Crystal  Space group  System  Theory  Remark  Result
Ca₄Ti₄GeSi₃O₂₀  P1, triclinic  -  DFT-r2SCAN  -  n for E ∥ (θ = 90° from z, φ = −161° from x) 1.964; n (E ∥ c) 1.972; n for E ∥ (θ = 90° from z, φ = −71° from x) 2.168
Na₄U₃NpN₈  R3̄m, rhombohedral  -  DFT-r2SCAN  -  cohesive energy 5.20 eV/atom; D_calc 7.98 g/cm³; ΔE_f with SOC -1.274 eV/atom
monoclinic hafnia  P2₁/c, monoclinic  V(Hf)–V(O) complex  PBE0  v_Hf–v_O(-4) may not be converged  (3−/4−) CTL above the VBM 6.02 eV
HfNiRhIr  Pmmm, orthorhombic  -  DFT-r2SCAN  -  avg. Bader vol. (Hf) 11.4 Å3; avg. Bader vol. (Ni) 11.8 Å3; avg. Bader vol. (Rh) 16.0 Å3; avg. Bader vol. (Ir) 18.5 Å3
Zr3MnAl3Ge2  P-62m  -  DFT-r2SCAN  -  volume dependence of the magnetic moment, ∂ln m/∂ln V 3.78; bulk modulus 122 GPa
CGeSi₄  Cm, monoclinic  -  PET-OMat-S (machine-learned potential)  -  θ_D^el 601.4 K
La3AgSiTe7  P63  -  r2SCAN+rVV10  -  V_zz at the Si nucleus -0.67 ×10²¹ V/m²; asymmetry parameter η of the Si EFG tensor 0.00
GdSiBO₅  P2₁/c, monoclinic  -  an estimate of Ce³⁺'s light (r2SCAN+U ΔSCF and a learned potential's force constants, scaled to measurement)  -  estimated Ce³⁺ 5d→4f emission energy 3.50 eV